Simulation summary

crystal  symmetry  case  method  remark  result  expt.
Ba2BiNbO6  R-3  -  GGA-PBE  -  D_calc 6.94 g/cm^3; decomposition energy (negative if stable) 26 meV per atom; cohesive energy per atom 5.67 eV/atom  -
IrPoI  C2/m, #12  -  r2SCAN+rVV10  -  formation energy from the elements -0.1 eV/atom  -
C54 TiSi2  -  uniaxial strain ε = -0.75% along [010]  GGA-PBEsol  -  electron-phonon resistivity at 300 K 11 μΩ·cm  unstrained TiSi2 (C54, Fddd): resistivity 15 μΩ cm (approximate)
AgScSe2  R3m, #160  -  GGA-PBE  -  calculated VBM–CBM gap 0.9 eV  -
Sn2GeN4  P21/m, #11  -  HSE06+D3(BJ)-ATM  doubtful: it includes the strain energy of another functional's geometry  ΔE_mix vs. P63/m Ge3N4 and P63/m Sn3N4 37.52 meV per atom  -
A15 Mo3Ge  -  -  PET-OMat-S (machine-learned potential)  -  formation energy from the elements -0.2 eV/atom  formation enthalpy -21 kJ/mol
In2TeS  R3m  -  r2SCAN+rVV10  -  shear modulus G 14 GPa; modulus of elasticity 36 GPa  -
BaSi6ON8  Imm2  -  G0W0@r2SCAN, before the exciton  -  calculated fundamental gap from G0W0 without electron–hole interaction 6.43 eV  -
PtBi2  Fm-3m, #225  -  r2SCAN+rVV10  -  D_calc 13.07 g/cm^3; decomposition energy (negative if stable) 70 meV per atom; cohesive energy per atom 3.94 eV/atom; DOS(EF) 0.36 per eV per atom  PtBi2 (pyrite, Pa-3): density 13.526 g/cm³ (298 K)
SrLaCoFeO6  P21/m, #11  -  r2SCAN+U  -  calculated direct band gap 0.92 eV  -
BaLa2O4  I-42d, #122  -  r2SCAN+rVV10  -  D_calc 6.97 g/cm^3; decomposition energy (negative if stable) 93 meV per atom; cohesive energy per atom 6.55 eV/atom  -
In2S3 (0001) surface  R-3c, #167  slab thickness = 11.7 Å  rSCAN  doubtful: it includes the strain energy of another functional's geometry  specific surface energy 0.2 J/m^2  -